Crystal; Space group; Case; Functional; Remark; Result
orthorhombic Al2Mo3O12; -; gap: HSE06, wavelength: 193, period: 100, width: 30, height: 100; r²SCAN with the gap of HSE06, with independent particles; -; "film's refractive index n at 193 nm 2.24; film's extinction coefficient k at 193 nm 1.18"
full-Heusler Fe2GaNb; Fm-3m; -; r²SCAN+SOC; -; orbital moments (spins along c, Fe) 0.050 μB
Al3Cu3ScZr2; Amm2; (011) surface plane, top layer Zr, then Cu and, on the other side, top layer Sc, then Cu; r2SCAN; -; "mean surface energy 2.01 J/m²; mean tensile surface stress averaged over directions 1.3 N/m"
Na2Sr2Tl; I4/mmm; -; r2SCAN; -; "colour CIELAB (L*) 85; colour CIELAB (a*) 0.00; colour CIELAB (b*) 12; colour CIELAB (C*) 12"
C2MgZr3; P63/mmc; -; r2SCAN; -; "nearest neighbours (Zr–C) 2.25 Å; nearest neighbours (Mg–Mg) 3.34 Å"
ordered InP0.75As0.25; I212121; neutral arsenic-site vacancy, 32 atoms per supercell; r²SCAN+D4; doubtful: the moment doesn't fit the electron count, so bands are partly filled on this k-mesh; "net spin moment of the cell 0.556 μB; largest spin moment on one atom 0.039 μB"
AsPRu; P2/m; at a temperature of 300 K; r2SCAN; -; "cubic forces at classical thermal displacements percent of harmonic 12; four phonon percent of heat carrying phonons scattering 3; tunnelling percent of conductivity 0.00"
Pb5Se4Te; Immm; -; PBEsol; -; formation energy -0.50 eV per atom
V3Pd2Pt3; Immm; -; r2SCAN; -; "elastic constant (C11) 301 GPa; elastic constant (C12) 168 GPa; elastic constant (C13) 156 GPa; elastic constant (C22) 277 GPa; elastic constant (C23) 149 GPa; elastic constant (C33) 263 GPa"
Mo3S5SnTe3; P3m1; -; rVV10; -; "shear modulus (Hill average) 21.13 GPa; Young's modulus (Hill average) 53.94 GPa; elastic constant C11 127.9 GPa; elastic constant C12 44.82 GPa; elastic constant C13 10.43 GPa; elastic constant C33 41.98 GPa"
MnNi4; Cmmm; -; r2SCAN; -; bulk modulus 195 GPa
YCu8Zn3; P3m1; -; r2SCAN; -; "width of hyperbolic range 0.00 eV; mean interband ε2 from 800 to 2500 nm 57"
Ni5O24P6Te; R3; -; HSE06; -; sizes of the largest moments within atomic spheres (Ni) 1.81 μB
BiCrO3; C2/c; -; r²SCAN+U; -; sizes of spin moments (with spin-orbit coupling, Cr) 2.41 μB
CrS6V2; P-31m; -; HSE12; -; largest spin moment on one atom 2.895 μB
CeMo2O9Sb; C2/c; -; r²SCAN+U; -; "bulk over shear modulus 1.99; longitudinal sound speed 4.02 km/s; transverse sound speed 2.20 km/s; mean sound speed 2.46 km/s; Debye temperature 285 K; minimum lattice thermal conductivity 0.71 W/(m K)"
Au3CuRe; C2/c; biaxial ε_∥ = -3%, (100) plane; N12; doubtful: the cells may differ in a second way, such as a distortion that only some of them made, so their differences needn't come from the stated change; net magnetic moment 0.05 μB per atom
F2GeO; Pnna; -; HSE06; -; "theoretical least direct gap 6.19 eV; theoretical band gap with spin-orbit coupling 6.19 eV"
Cs2NaYbI6; Fm-3m; -; r²SCAN+rVV10; -; formation energy -1.59 eV per atom
Cu3MgY2; P-3m1; -; r2SCAN; -; "electrons per atom (filled shells, Y 4d) 2.5; band centre from the Fermi level (filled shells, Y 4d) -2.00 eV; electrons per atom (filled shells, Cu 3d) 9.7; band centre from the Fermi level (filled shells, Cu 3d) -3.10 eV"
SrTeSe2; Pm; -; HSE06; -; theoretical band gap 0.94 eV
HoSb2Se6Tl3; C2/m; -; r²SCAN+rVV10; 4f levels left out; "energy above hull 5 meV/atom; density 7.32 g/cm³; formation energy with spin-orbit coupling -0.758 eV/atom"
MgO6PdPt2; Cmmm; antisite palladium on the magnesium sublattice, host decomposition products as atomic reservoirs; r²SCAN with HSE06 band edges; -; "formation energy with Fermi level at valence band top (charge 0) 1.08 eV; formation energy with Fermi level at valence band top (charge -1) 2.90 eV"
AsHgP; R3m; (11-20) surface plane, 3.5 Å thick film; r2SCAN; -; surface energy 0.43 J/m²
Pd9Sb2Sn; P4/mmm; -; r2SCAN; -; states at the Fermi level 0.55 per eV per atom
Cs3RbZn2Sn2; Pm; -; r2SCAN; -; r2SCAN gap without the coupling 0.76 eV
monoclinic F2Sn; -; (110) surface plane, top layer Sn, then F and SnF3; r2SCAN; -; outer atoms move out from slab middle (Sn) -0.08 Å
tetragonal CuAlSe2 (110) grown on tetragonal MgSiAs2 (110); -; -; r²SCAN+rVV10 with HSE06 band edges; this method missed its lab check; "valence offset (film less substrate) -0.22 eV; conduction offset (film less substrate) 0.33 eV"
CdBiSbTe; R3m; -; SCAN0; -; theoretical band gap 1.03 eV
AuInSn; P42/mmc; -; r2SCAN; -; "electrons per atom (filled shells, Sn 5s) 1.6; band centre from the Fermi level (filled shells, Sn 5s) -7.17 eV; electrons per atom (filled shells, Sn 5p) 2.5; band centre from the Fermi level (filled shells, Sn 5p) -3.65 eV"
AcK2LaTe4; P2/m; -; r²SCAN+rVV10; -; "nearest neighbours (La–Te) 3.25 Å; nearest neighbours (Ac–Te) 3.32 Å; nearest neighbours (K–Te) 3.51 Å"
GaIrMgTi; F-43m; (110) surface plane, 10.9 Å thick film; GAM; -; theoretical band gap 0.00 eV